Calculated properties

Within r²SCAN0, yttrium zirconate (Y₂Zr₂O₇) [Fd-3m, cubic] is found to have a conventional cell volume (Z = 8) of 1140 Å³ and a volume per atom of 12.95 Å³.
Within HSE06 hybrid DFT, sodium copper telluride (NaCuTe) [Pnma, orthorhombic] is found to have a unit cell volume (12 atoms) of 267.1 Å³ and a volume per atom of 22.26 Å³.
Within MACE-MPA-0 (machine-learned potential), copper magnesium iodide (Cu₂MgI₄) [I-42m, tetragonal] is found to have a unit-cell volume of 479.4 Å³, a number of atoms in the cell of 14 and a volume per atom of 34.25 Å³.
Within r2SCAN meta-GGA, titanium tantalum carbide (TiTaC) [I4₁md, tetragonal] is found to have a unit-cell volume of 165.0 Å³ and a number of formula units Z of 4.
Within r2SCAN meta-GGA, chromium monoboride (CrB) [Cmcm, orthorhombic] is found to have a unit cell volume of 66.16 Å³ and a number of atoms in the cell of 8.
Within MACE-MPA-0 (machine-learned potential), BC2N [Pmm2] is found to have a volume of the unit cell (Z = 1) of 23.85 Å³ and a volume per atom of 5.962 Å³.
Within r2SCAN meta-GGA, SrPd₂Au₃ intermetallic [P6/mmm, hexagonal] is found to have a unit cell volume (6 atoms) of 120.8 Å³ and a volume per atom of 20.13 Å³.
caesium silver bismuth bromide (Cs₂AgBiBr₆) [Fm-3m, cubic] was studied in GGA-PBE, where its cell volume equals 1514 Å³ and its number of atoms in the cell equals 40.
Pb4Cd3Te3Se4 [Cm] was studied in GGA-PBEsol, where its unit-cell volume equals 787.1 Å³ and its number of atoms in the cell equals 28.
Within GGA-PBEsol, Al1 Au2 B1 O4 [I-4, tetragonal] is found to have a unit cell volume (Z = 2) of 177.0 Å³.
Within B3LYP, copper cadmium titanium oxide (Cu₃CdTi₄O₁₂) [Im-3, cubic] is found to have a conventional cell volume of 411.2 Å³, a number of atoms in the cell of 40 and a volume per atom of 10.28 Å³.
K1 Na2 O4 P1 [I-42m, tetragonal] was studied in PBEsol+D3(BJ), where its volume of the conventional unit cell equals 211.6 Å³, its number of formula units Z equals 2 and its volume per atom equals 13.23 Å³.
Ge1 Mg2 O6 Ti1 [R3, rhombohedral] was studied in SevenNet-0 (machine-learned potential), where its cell volume V (hexagonal axes, 30 atoms) equals 310.1 Å³.
HfCu5Al4 [P4/mmm] was studied in SevenNet-0 (machine-learned potential) (remark: doubtful: it relaxed to a cell whose proportions differ from the given one's by over 8%), where its unit cell volume equals 140.7 Å³, its number of atoms in the cell equals 10 and its volume per atom equals 14.07 Å³.
Ca2 Ga4 Ge4 La1 Y1 [C2/m, monoclinic] was studied in HSE06 hybrid DFT, where its cell volume V equals 549.4 Å³ and its number of atoms in the cell equals 24.
magnesium zinc phosphide (MgZn₂P₂) [R3m, rhombohedral] was studied in r2SCAN meta-GGA, where its volume of the unit cell (hexagonal axes) equals 289.1 Å³ and its number of atoms in the cell equals 15.
Co4 Ge1 Si1 [Imma, orthorhombic] was studied in MACE-MPA-0 (machine-learned potential), where its unit cell volume equals 282.1 Å³, its number of atoms in the cell equals 24 and its volume per atom equals 11.76 Å³.
Ta₂AgCu intermetallic [P4mm, tetragonal] was studied in LAK, where its unit cell volume (Z = 1) equals 69.23 Å³.
Within r²SCAN-L, BaMgAg2Te2F2 [P4mm] is found to have a unit-cell volume of 175.8 Å³ and a number of atoms in the cell of 8.
potassium dichloroargentate(I) (KAgCl₂) [P-3m1, trigonal] was studied in DFT-LDA, where its cell volume V (Z = 1) equals 93.35 Å³.
Within GGA-PBE, Cs2KMoF6 [Fm-3m] is found to have a volume of the unit cell of 820.0 Å³ and a number of formula units Z of 4.
thallium gallium sulfide (Tl₅GaS₄) [P-1, triclinic] was studied in optB86b-vdW, where its unit-cell volume (Z = 2) equals 552.8 Å³.
beryllium lithium gallium selenide (Be₂LiGaSe₄) [I-42m, tetragonal] was studied in MACE-MPA-0+D3(BJ) (machine-learned potential), where its volume of the conventional unit cell equals 312.2 Å³ and its number of formula units Z equals 2.
Within Stillinger-Weber (force field), Zn2SeTe [Pm] is found to have a volume of the conventional unit cell (4 atoms) of 102.5 Å³.